With r²SCAN+U, we obtain for 6H-Ba3Cr2MoO9 (calculated at 600 K) a lattice thermal conductivity within one 100 nm grain (a) of 2.4 W/(m K), a lattice thermal conductivity within one 100 nm grain (b) of 2.4 W/(m K) and a lattice thermal conductivity within one 100 nm grain (c) of 2.8 W/(m K).
Calculations on CrO6TbTe in P-31c, #163 (calculated at 600 K) with r²SCAN+U yield a lattice thermal conductivity within one 100 nm grain (a) of 4.5 W/(m K), a lattice thermal conductivity within one 100 nm grain (b) of 4.5 W/(m K) and a lattice thermal conductivity within one 100 nm grain (c) of 3.5 W/(m K).
Calculations on CaSO4 in P6422 (at 600 K) with DFT (r2SCAN) yield a lattice thermal conductivity within one 100 nm grain (a) of 1.2 W/(m K) and a lattice thermal conductivity within one 100 nm grain (b) of 1.2 W/(m K).
Calculations on CrErO6Te in P-31c, #163 (calculated at 600 K) with r²SCAN+U yield a lattice thermal conductivity within one 100 nm grain (a) of 4.7 W/(m K), a lattice thermal conductivity within one 100 nm grain (b) of 4.7 W/(m K) and a lattice thermal conductivity within one 100 nm grain (c) of 3.8 W/(m K).